DFT results

| formula | space group | method | cell volume V (Z = 1) [Å³] |
|---|---|---|---|
| VMoC | P3m1 | r²SCAN | 35.01 |